{"formula": "tetragonal HfCu2Zn intermetallic", "sg": "P4/mmm, #123", "xc": "PET-MAD-S 1.6 (machine-learned potential)", "cell volume V (Z = 1) [Å³]": 59.66, "volume per atom [Å³]": 14.92}